Computed values

tetragonal Ru4RhAl5 [No. 123]
functional: r²SCAN
RMS Fermi speed: 0.57 ×10⁶ m/s
ħω_ln: 20 meV
λ-weighted rms phonon frequency √⟨ω²⟩: 23 meV
product λ⟨ω²⟩ of electron-phonon coupling strength and mean-square phonon energy: 190 meV²
λ-weighted median phonon energy: 19 meV
phonon cutoff energy: 46 meV

cubic SrB6 (strontium boride) [No. 221], under uniaxial strain of -1.5% in the [110] direction
functional: PET-OMat-S (machine-learned potential)
volume: 10.5 Å^3/atom

monoclinic CsLiAs [No. 12]
functional: r2SCAN+rVV10
formation energy per atom: -0.64 eV/atom

tetragonal Zr12AuAl3 [No. 123]
functional: r²SCAN
interband part of Im ε(ω) at a photon energy of 3 eV: 14
interband part of Im ε(ω) at a photon energy of 5 eV: 6.4